First-principles data

- SrSn$_{2}$P$_{2}$ (P$\bar{3}$m1, no. 164): r2SCAN+rVV10 interband onset 1.23 eV, sunlight absorbed by an opaque piece 61 %, daylight through a 10 nm film 39 %, width of hyperbolic range 0.00 eV, mean interband ε2 from 800 to 2500 nm 0.99
- HfNiIrAl (F-43m): r²SCAN interband onset 0.34 eV, sunlight absorbed by an opaque piece 49 %, daylight through a 10 nm film 35 %, mean interband ε2 from 800 to 2500 nm 53
- DyCu4In (F-43m): r²SCAN interband onset 0.64 eV, plasmonic quality −ε1/ε2 at 633 nm 0.51, sunlight absorbed by an opaque piece 33 %, daylight through a 10 nm film 14 %, mean interband ε2 from 800 to 2500 nm 38